Calculated properties

We ran DFT (r2SCAN) on trigonal GaSrRbF$_6$ in P312 and found that its energy above hull is 72 meV/atom, its cohesive energy is 4.54 eV/atom and its density is 3.46 g/cm³.
When Cs2Cu2PdBr6 in C2/m is calculated with r2SCAN+rVV10, the energy above hull is 17 meV/atom, the cohesive energy is 3.11 eV/atom and the density is 4.95 g/cm³.